r²SCAN gives Ca$_{2}$Pt$_{2}$Sn (Immm) (remark: metallic, and in good metals electrons carry most of the heat) an electronic part of the thermal conductivity at 300 K derived from the electrical resistivity via the W–F law of 32 W/(m K), a Pugh's ratio B/G of 2.31, a longitudinal sound velocity of 3.98 km/s, a shear sound velocity of 2.09 km/s, a mean acoustic wave velocity of 2.33 km/s, a Debye characteristic temperature of 246 K and a minimum lattice thermal conductivity κ$_{min}$ of 0.57 W/(m K).
r²SCAN predicts that BaMgAg$_{2}$ (R$\bar{3}$m) (remark: metallic, and in good metals electrons carry most of the heat) has an electronic part of the thermal conductivity at 300 K derived from the electrical resistivity via the W–F law of 46 W/(m K), a Pugh's ratio B/G of 2.20, a longitudinal sound velocity of 3.20 km/s, a shear sound velocity of 1.70 km/s, a mean acoustic wave velocity of 1.90 km/s, a Debye characteristic temperature of 185 K and a minimum lattice thermal conductivity κ$_{min}$ of 0.39 W/(m K).